DFT results

compound	space group	method	result
K2LiInP2	Ibam	r2SCAN+rVV10	average partial charge on potassium by Bader partitioning 0.75 e; average partial charge on lithium by Bader partitioning 0.87 e; average partial charge on indium by Bader partitioning 0.76 e; average partial charge on phosphorus by Bader partitioning -1.57 e
Sr2PdZn4Si3	P-4m2, no. 115	r2SCAN	average partial charge on strontium by Bader partitioning 1.38 e; average partial charge on palladium by Bader partitioning -0.68 e; average partial charge on zinc by Bader partitioning 0.04 e; average partial charge on silicon by Bader partitioning -0.75 e
Ba6GaI5	C2/m	r2SCAN+rVV10	average partial charge on barium by Bader partitioning 1.19 e; average partial charge on gallium by Bader partitioning -2.28 e; average partial charge on iodine by Bader partitioning -0.97 e
Rb4Au7Sn2	R-3m	r2SCAN	average partial charge on rubidium by Bader partitioning 0.79 e; average partial charge on gold by Bader partitioning -0.55 e; average partial charge on tin by Bader partitioning 0.35 e
C32H24N2O2	P-1, no. 2	r2SCAN+rVV10	average partial charge on carbon by Bader partitioning 0.10 e; average partial charge on hydrogen by Bader partitioning 0.07 e; average partial charge on oxygen by Bader partitioning -1.23 e; average partial charge on nitrogen by Bader partitioning -1.24 e
Mg5In4	I4/mmm, no. 139	r2SCAN	average partial charge on magnesium by Bader partitioning 1.04 e; average partial charge on indium by Bader partitioning -1.30 e
MgInGa2	P4/mmm, no. 123	r2SCAN	average partial charge on magnesium by Bader partitioning 1.54 e; average partial charge on indium by Bader partitioning -0.34 e; average partial charge on gallium by Bader partitioning -0.60 e
BaLaPd2Sb2	P-3m1, no. 164	r2SCAN+rVV10	average partial charge on barium by Bader partitioning 1.32 e; average partial charge on lanthanum by Bader partitioning 1.65 e; average partial charge on palladium by Bader partitioning -0.78 e; average partial charge on antimony by Bader partitioning -0.70 e
In8GaBi2	C2/m, no. 12	r2SCAN	average partial charge on indium by Bader partitioning 0.10 e; average partial charge on gallium by Bader partitioning -0.15 e; average partial charge on bismuth by Bader partitioning -0.32 e
K2PbSnTe4	I-42m, no. 121	r2SCAN+rVV10	average partial charge on potassium by Bader partitioning 0.80 e; average partial charge on lead by Bader partitioning 0.73 e; average partial charge on tin by Bader partitioning 0.77 e; average partial charge on tellurium by Bader partitioning -0.77 e
CaNi5Ga2	Immm, no. 71	r2SCAN	average partial charge on calcium by Bader partitioning 1.38 e; average partial charge on nickel by Bader partitioning -0.30 e; average partial charge on gallium by Bader partitioning 0.06 e
AgZn2F6	C2/m, no. 12	r2SCAN	average partial charge on silver by Bader partitioning 1.31 e; average partial charge on zinc by Bader partitioning 1.53 e; average partial charge on fluorine by Bader partitioning -0.73 e